Computed values

According to r2SCAN, TiTa₂Ru₃ [P4/mmm, No. 123] has an electrons per atom (filled shells, Ti 3d) of 2.7, a band centre from the Fermi level (filled shells, Ti 3d) of -3.08 eV, an electrons per atom (filled shells, Ta 5d) of 3.8, a band centre from the Fermi level (filled shells, Ta 5d) of -3.56 eV, an electrons per atom (filled shells, Ru 4d) of 7.3 and a band centre from the Fermi level (filled shells, Ru 4d) of -3.49 eV.
At the r2SCAN level, LaF₃ [Pmmn, No. 59] shows an electrons per atom (filled shells, La 5d) of 0.9, a band centre from the valence band top (filled shells, La 5d) of -2.36 eV, an electrons per atom (filled shells, La 4f) of 0.2, a band centre from the valence band top (filled shells, La 4f) of -1.57 eV, an electrons per atom (filled shells, F 2p) of 5.5 and a band centre from the valence band top (filled shells, F 2p) of -1.49 eV.
According to r2SCAN, Ba₄PdTi₂O₁₀ [Cmce, No. 64] has an electrons per atom (filled shells, O 2p) of 5.1 and a band centre from the valence band top (filled shells, O 2p) of -2.16 eV.
At the r2SCAN+rVV10 level, Na₃BaSr₂As₂P [Amm2, No. 38] shows an electrons per atom (filled shells, Ba 5p) of 6.0, a band centre from the valence band top (filled shells, Ba 5p) of -13.16 eV, an electrons per atom (filled shells, As 4s) of 1.8, a band centre from the valence band top (filled shells, As 4s) of -9.06 eV, an electrons per atom (filled shells, As 4p) of 4.9 and a band centre from the valence band top (filled shells, As 4p) of -1.01 eV.